Simulation summary

r2SCAN + spin-orbit coupling run on Li2B2S5 (Cmcm, no. 63) finished: SOC-induced valence-band spin splitting = 0.00 meV, valence-band spin-splitting constant = 0.00 eV Å, energy separation of the spin-split conduction bands = 0.00 meV, spin-splitting strength α in the conduction band = 0.00 eV Å
DFT (r2SCAN) run on NbIr (P4/mmm), neutral Ir vacancy, Ir-rich finished: unrelaxed defect formation energy = 3.45 eV, variation of the total magnetic moment = 0.0 Bohr magnetons
r2SCAN+rVV10 with HSE06 band edges run on P-4m2 CdZnTe2(100) [zincblende (110)] on P-43m Cu3NbSe4(110) finished: VBO (CdZnTe2 relative to Cu3NbSe4) = 0.33 eV, CBO (CdZnTe2 relative to Cu3NbSe4) = -0.28 eV
HSE06 + spin-orbit coupling run on Cu2InAlSe2S2 (P1, no. 1), electrons as charge carriers finished: peak thermoelectric power factor per relaxation time at 300 K = 1.7 ×10¹⁰ W/(m K² s), peak thermoelectric power factor per relaxation time at 600 K = 4.5 ×10¹⁰ W/(m K² s), peak thermoelectric power factor per relaxation time at 900 K = 8.1 ×10¹⁰ W/(m K² s)
DFT (r2SCAN) run on manganese iron germanide Mn4FeGe3 (P-31m, no. 162), (10-12) face finished: work function = 4.39 eV
DFT (r2SCAN) run on scandium palladium silicide Sc2PdSi3 (P6/mmm, no. 191) finished: volume per atom = 17.2 Å^3/atom
r2SCAN+rVV10 with HSE06 band edges run on mercury cadmium sulfide HgCdS2 (Pmn21, no. 31), H interstitial (H_i), in the growth environment that most promotes this defect finished: E_f(q = +1, E_F = E_VBM) = 0.11 eV, E_f(q = 0, E_F = E_VBM) = 1.35 eV
r2SCAN+U run on ZnIn2VO6 (P1), at 600 K finished: cubic-to-harmonic force ratio in percent at classical thermal displacements = 23, percent of heat-carrying phonon scattering due to four-phonon processes = 14, tunnelling contribution as a percentage of thermal conductivity = 20
DFT (r2SCAN) run on AgAsS2O8 (R-3, no. 148) finished: volume per atom = 12.2 Å^3/atom
r2SCAN+rVV10 run on a-Al32.2Y5K4.6O58.2 (remark: a learned potential made the glass; this method failed its lab check; its conductivities tend to be low) finished: κ_AF at 600 K = 1.28 W/mK
DFT-PBEsol run on strontium magnesium selenide SrMgSe4 (I222, no. 23) finished: volume per atom = 24.8 Å^3/atom
isotropic Eliashberg theory in r2SCAN run on intermetallic ScAg5 (P-62m, no. 189) finished: isotropic Eliashberg T_c (r2SCAN, SOC-corrected where applicable) = 0.0 K
GFN1-xTB (tight binding) run on Ga6NP5 (P3m1, no. 156) finished: volume per atom = 21.0 Å^3/atom
PBEsol, with HSE06's band energies run on AgAl3As2Se2 (P-4m2, no. 115) finished: ρ_acoustic/ρ_total for holes, to the nearest 5% = 5 %, momentum relaxation time τ_m for holes = 34 fs, μ_p ∥ c (uniaxial crystal) = 50 cm2/V·s, μ_h (best axis, full matrix elements) = 63 cm2/V·s, thermopower magnitude at a hole density of 10¹⁸ cm⁻³ from the same model = 460 μV/K, HSE06 valence-band density-of-states mass = 0.84 m0
hybrid DFT (HSE06) run on C24H32O5 (P1, no. 1) finished: computed band gap = 4.58 eV
DFT (r2SCAN) run on La2Ru2Si2B (C2/m, no. 12) finished: interband imaginary permittivity ε″ at 0.5 eV = 24, interband imaginary permittivity ε″ at 0.75 eV = 25, interband imaginary permittivity ε″ at 1 eV = 20, interband imaginary permittivity ε″ at 1.25 eV = 18, interband imaginary permittivity ε″ at 1.5 eV = 17, interband imaginary permittivity ε″ at 2 eV = 15
r2SCAN+rVV10 run on bismuth tin selenide BiSn3Se6 (P21/m, no. 11) finished: formation enthalpy = -0.41 eV atom⁻¹
DFT (r2SCAN) run on AgSeF6 (P312, no. 149) finished: computed band gap = 0.00 eV
hybrid DFT (HSE06) run on ScCrO4Cl (C2/m, no. 12) finished: computed direct band gap = 2.60 eV
PBEsol+DMFT run on SrBiFeNbO6 (R3) finished: largest screened d-shell local moment in the paramagnetic phase = 3.828 Bohr magnetons, maximum instantaneous local moment of a d shell = 3.854 Bohr magnetons
r2SCAN+rVV10 run on C24H22I6S6 (P-1, no. 2) finished: formation enthalpy = 0.01 eV atom⁻¹
MACE-MPA-0 (machine-learned potential) run on Pb4S3Se (P-1), neutral Pb vacancy (next to 4 S and 2 Se), 32-atom cell, from the pure elements finished: formation enthalpy = 1.50 eV
GFN1-xTB (tight binding) run on B5N2P2As (I-4m2, no. 119), pressurized to 5 GPa (remark: without LO-TO splitting) finished: highest Γ-point phonon frequency = 929 cm⁻¹
MS-PBEl run on cubic ZnS, -1% (110) biaxial strain finished: strain-induced change in total energy = 1.918 meV atom⁻¹, average of the two in-plane principal stresses (tension taken as positive) = -1.320 GPa
DFT (r2SCAN) run on Zr3PdGa3 (C2/m) finished: main component V_zz of the EFG tensor at Pd = -4.95 ×10²¹ V/m², quadrupole asymmetry parameter for palladium = 0.70, abs(C_Q) for Pd = 79.0 MHz, highest NQR transition frequency for Pd = 22.0 MHz
DFT (r2SCAN) run on BaMo6Se8 Chevrel phase finished: partial DOS of Ba 5d states at E_F per eV and Ba atom = 0.12, partial DOS of Mo 4d states at E_F per eV and Mo atom = 0.85, partial DOS of Se 4p states at E_F per eV and Se atom = 0.32
r2SCAN+rVV10 run on manganese titanium fluoride MnTiF6 (Fm-3m, no. 225), neutral Mn vacancy defect (Vac_Mn), 32-site supercell, all Δμ = 0 relative to the elemental phases finished: formation enthalpy = 7.04 eV
r2SCAN + spin-orbit coupling run on Ba2TeSe (R-3m, no. 166), mobile holes (h⁺) finished: S (600 K, doping 1e+18 cm⁻³) = 582 μV/K, S (600 K, doping 1e+19 cm⁻³) = 387 μV/K, S (600 K, doping 1e+20 cm⁻³) = 215 μV/K, S (600 K, doping 1e+21 cm⁻³) = 100 μV/K
r2SCAN+U run on lithium manganese hafnium oxide Li2MnHfO4 (I-4m2, no. 119) finished: distance to the convex hull = 21 meV atom⁻¹, mass per unit volume = 6.21 g/cc, formation energy with SOC = -2.780 eV atom⁻¹
hybrid DFT (HSE06) run on a-SrTiO3, S on the O site (S_O), ⟨…⟩ over sites (remark: this method failed its lab check; a learned potential made the glass) finished: E(+/2+) - E_VBM = 2.52 eV, E_CBM - E(+/2+) = 2.29 eV, E(0/+) - E_VBM = 1.53 eV, E_CBM - E(0/+) = 3.27 eV, E(−/0) - E_VBM = 4.07 eV, E_CBM - E(−/0) = 0.73 eV
r2SCAN+rVV10 run on strontium palladium bismuth antimonide Sr3Pd4Bi2Sb2 (P-3m1, no. 164) finished: computed band gap in the presence of spin-orbit coupling = 0.00 eV
DFT-PBEsol run on NbFeGe (Pnma), (010) surface, 9.5 Å film finished: work function = 4.59 eV